First-principles data

formula; space group; theory; result
Cs2VBr4I2; I4/mmm; DFT (PBEsol); "unit-cell volume 625.9 Å³; number of atoms in the cell 18"
CeCl2F4; P2/m, monoclinic; r2SCAN+rVV10; "cell volume V (Z = 1) 138.2 Å³; volume per atom 19.75 Å³"